Simulation summary

hexagonal Hf4AlC2Se (P-6m2), Te substituting for Se (Te_Se), 1 in 4; AM05 (remark: doubtful: it includes the strain energy of another functional's geometry); substitutional energy: 1.82 eV